AgCuF4 (P21/c, No. 14) by r²SCAN -> average vibrational frequency of the silver atoms 139 1/cm, average vibrational frequency of the copper atoms 220 1/cm, average vibrational frequency of the fluorine atoms 266 1/cm
cubic SrF2 (Fm-3m, No. 225) by B3LYP (remark: without LO-TO splitting) -> highest Γ-point phonon frequency 277 1/cm; vs expt.: highest zone-centre phonon = 383 cm⁻¹ (fluorite, 300 K)
MgTi2CoIr2Ga2 (P-4m2, No. 115) by r²SCAN -> EFG Vzz (Ga) 0.22 ×10²¹ V/m², magnitude of e²qQ/h at the Ga site 0.914 MHz, max. NQR freq. (Ga) 0.473 MHz
Mn2Rh (I4/mmm) by r²SCAN -> elastic shear modulus 72 GPa, Young's modulus 184 GPa
SnH2F4 (Cc, No. 9) by r2SCAN+rVV10 -> hole mass mh at 4 degrees from [101] 2.3 mₑ, hole effective mass along the b axis 5.7 mₑ, hole mass mh at 21 degrees from [10−1] 6.3 mₑ
YCrGa5 (P4/mmm) by r²SCAN -> logarithmic volume derivative of the magnetic moment 0.95, B 75.4 GPa
MgFeGeO4 (Imma, No. 74), at 600 K by r2SCAN+U -> ω at 50% κph accumulation (100 nm grains) 113 1/cm, ω at 90% κph accumulation (100 nm grains) 272 1/cm
HfNiSi3 (Cmmm, No. 65) by r²SCAN -> unscreened Drude plasma energy 3.48 eV, minimum Drude plasma frequency over polarization directions 2.28 eV, lowest plasmon energy ħω_pl 19.20 eV, solar absorptance at zero transmittance 43 %, visible light transmission (VLT) through a 10 nm film 21 %, hyperbolic bandwidth 0.00 eV